Simulation summary

Crystal, Symmetry, Method, Remark, Result
Er2WO6, P2/c, DFT (r2SCAN), 4f levels left out, calculated Eg (direct) 3.76 eV; calculated E_gap with SO coupling 3.67 eV; calculated SOC-corrected minimum direct gap 3.67 eV
orthorhombic Ba₂SmInSe₅, Cmc2₁, hybrid DFT (HSE06), 4f levels left out, calculated Eg (direct) 1.97 eV